Computed values

At the r²SCAN level, Nd(OH)<sub>2</sub>Cl [P2<sub>1</sub>/m] shows an EFG tensor eigenvalue V<sub>zz</sub> for Cl of 2.56 ×10²¹ V/m², an asymmetry parameter of the electric field gradient at Cl of 0.76, a Cl quadrupolar coupling constant C<sub>Q</sub> (absolute value) of 5.06 MHz and a highest NQR transition frequency for Cl of 2.76 MHz.

According to r²SCAN, CaCuGe2O6 [C2/c] (remark: has imaginary modes) has a largest imaginary phonon frequency of -55 cm⁻¹, a maximum phonon wavenumber of 866 cm⁻¹ and a highest zone-center longitudinal optical phonon frequency of 861 cm⁻¹.